DFT results

Calculations on GeIBr2 (C2/m) (at 2 GPa) with GLLB-SC yield a harmonic mean of the directional hole effective masses of 1.988 m_e.
With HSE, we obtain for the magnesium manganese selenide MgMnSe₂ (P4̄m2) ((001) biaxial strain, ε = +1%) a harmonic mean of the directional hole effective masses of 0.414 m_e and a largest atomic spin magnetic moment of 4.495 μB.
Calculations on the magnesium indium bromide MgInBr₃ (Pnma) with r²SCAN yield a harmonic mean of the directional hole effective masses of 0.962 m_e.
With GGA-PBEsol, we obtain for Al₄Ga₂N₃P₃ (Cm) ((100) biaxial strain, ε = +2%) (remark: doubtful: the gap is so narrow that the bands may be inverted) a harmonic mean of the directional hole effective masses of 0.491 m_e.
Calculations on half-Heusler SnCoTa (F4̄3m) with TASK yield a harmonic mean of the directional hole effective masses of 1.134 m_e.
With r²SCAN, we obtain for the lithium beryllium phosphide LiBeP (R3̄m) a harmonic mean of the directional hole effective masses of 0.345 m_e.
With GGA-PBEsol, we obtain for MgInGaTe4 (I-4) a harmonic mean of the directional hole effective masses of 0.244 m_e, a Hill-averaged shear modulus GH of 15.13 GPa, a modulus of elasticity (Hill average) of 38.40 GPa, a c11 of 39.67 GPa and a c12 of 21.54 GPa.
With r²SCAN, we obtain for CsSbS₂ (R3m) a harmonic mean of the directional hole effective masses of 1.554 m_e.